When Co$_3$As (space group #223) is calculated with r2SCAN meta-GGA, the wavenumber of the lowest-lying optical phonon at the Brillouin zone centre (negative if imaginary) is 48.36 cm-1.
We ran HSE06 hybrid DFT on interstitial H (H$_\text{i}$) in Ag$_2$Mo$_2$O$_7$ (space group #2) (remark: further charges may be stable) and found that its (+1/0) donor level above the valence band is 2.28 eV and its (+1/0) donor level below the conduction band is 0.80 eV.
We ran r2SCAN+DMFT at 600 K with a fixed double counting on Ti$_3$MnFe$_4$Co$_4$AlSi$_3$ (space group #225) (double counting: fixed, kelvin: 600) and found that its percentage of magnetic-ion-derived states at the poorer edge of the DMFT gap E$_g$, reported as 0 if E$_g$ is zero or set by a wide band is 0.00 %.
When Ba3PtSe2 (space group Immm) is calculated with r2SCAN+rVV10 and r2SCAN, the strongest infrared line wavenumber is 116 cm-1, the intensity of the strongest IR band is 271 km/mol, the total integrated IR intensity is 1025 km/mol and the wavenumber of the highest-lying longitudinal polar phonon is 166 cm-1.
When TlBS$_3$ (space group #14) is calculated with r2SCAN shifted to the HSE06 gap, the lowest photon energy with direct absorption coefficient α$_{dir}$ ≥ 1 μm⁻¹ is 2.98 eV, the theoretical E$_{onset}$ − E$_g$ is 0.40 eV, the lowest photon energy with direct absorption coefficient α$_{dir}$ ≥ 10 μm⁻¹ is 3.27 eV, the 589 nm absorption coefficient due to k-conserving transitions is 0.00 per μm and the maximum theoretical PV efficiency for a 0.5-micrometer-thick absorber (direct absorption only) is 4.5 %.
We ran r2SCAN meta-GGA on Zr$_2$RhPt$_7$(151) (space group #65) and found that its surface energy σ is 1.91 J m-2.
When the (111) surface of ScHfB4 (space group Pmma) is calculated with r2SCAN meta-GGA, the work function is 3.88 eV.
When YRhNi$_2$ (space group #12) is calculated with HSE12 (remark: doubtful: it relaxed to a cell whose proportions differ from the given one's by over 8%), the V/N is 15.6 Å³/atom.
We ran SCAN+rVV10 on Y$_6$FeTe$_2$ (space group #189) and found that its density of states N(E) averaged over approximately E$_F$ ± 0.4 eV is 0.859 states/eV per atom, its spin polarization ratio near the Fermi energy is 9.41 % and its maximum local spin moment is 2.525 μ_B.
We ran r2SCAN meta-GGA on Zr$_4$CoZn$_3$ (space group #123) and found that its Zr 4d partial density of states at the Fermi level per eV per Zr atom is 0.73, its Co 3d partial density of states at the Fermi level per eV per Co atom is 0.23 and its Zn 3d partial density of states at the Fermi level per eV per Zn atom is 0.009.
We ran r2SCAN+rVV10 and r2SCAN on In$_2$S$_3$ (space group #9) and found that its maximum thickness-shear-mode (TSM) coupling coefficient k² is 5.3 %, its thin-film piezo coefficient e31f (max.) is 0.35 C m⁻² and its maximum piezoelectric energy-harvesting figure of merit (FOM) is 1.2 GPa.
We ran r2SCAN meta-GGA on TmCuS$_2$ (space group #62) and found that its per-axis rms displacement of Tm atoms from equilibrium at 0 K is 0.035 Å, its per-axis rms displacement of Cu atoms from equilibrium at 0 K is 0.055 Å and its per-axis rms displacement of S atoms from equilibrium at 0 K is 0.050 Å.
When BaLu2Hf4S12 (space group Cmcm) is calculated with a fit to the RPA's screening (on r2SCAN's bands), the screening parameter μ is 1.25 Å⁻¹.
When Ca(OH)$_2$ (space group #15) is calculated with r2SCAN meta-GGA, the mean on-site force constant Φ$_{ii}$ of Ca is 139 N/m, the mean on-site force constant Φ$_{ii}$ of O is 342 N/m and the mean on-site force constant Φ$_{ii}$ of H is 278 N/m.
When SrCrTeO$_6$ (space group #149) is calculated with HSE06 hybrid DFT, the theoretical band-gap energy is 2.92 eV.
When Ca$_2$NiSbO$_6$ (space group #2) is calculated with r2SCAN+U, the Ni-projected spin moment magnitude from a calculation with spin-orbit coupling is 1.09 μ_B and the total spin magnetic moment with spin-orbit coupling is 1.00 μB per formula unit.
We ran r2SCAN+rVV10 on C$_{11}$H$_{14}$ClNOS (space group #4) and found that its effective mass of holes at 3° to the a-axis is 7.9 m_e and its b-axis hole effective mass is 38 m_e.
When Ti$_2$IrZn$_5$ (space group #55) is calculated with r2SCAN meta-GGA, the D(E$_F$) is 0.50 per eV per atom.
When Tb$_3$Au$_3$GeSb$_3$(10$\bar{1}$1) (space group #161) is calculated with r2SCAN meta-GGA, the surface energy σ is 1.02 J m-2.
We ran LDA (VWN) on Sc2TiAs3 (space group I4/mmm) and found that its density of states N(E) averaged over approximately E$_F$ ± 0.2 eV is 0.444 states/eV per atom.
When BaGa$_2$Si$_2$ (space group #63) is calculated with BEEF-vdW, the theoretical band-gap energy is 0.00 eV.
When La$_2$MoMnSi$_2$C (space group #8) is calculated with r2SCAN meta-GGA, the distance between the nearest molybdenum and carbon atoms is 1.92 Å, the distance between the nearest manganese and carbon atoms is 2.01 Å, the distance between the nearest manganese and silicon atoms is 2.48 Å and the distance between the nearest lanthanum and carbon atoms is 2.76 Å.
When Mg vacancy in MgCdZn2Se4 (space group I-42m) is calculated with HSE06 hybrid DFT (remark: further charges may be stable), the (+2/0) transition level above the valence band is 0.55 eV, the (+2/0) transition level below the conduction band is 1.88 eV, the (0/-1) acceptor level above the valence band is 0.99 eV, the (0/-1) acceptor level below the conduction band is 1.44 eV, the (-1/-2) double acceptor level above the valence band is 1.01 eV and the (-1/-2) double acceptor level below the conduction band is 1.43 eV.
When WIrRh2 (space group Cmcm) is calculated with LAK (remark: doubtful: it includes the strain energy of another functional's geometry), the formation enthalpy is -0.25 eV per atom.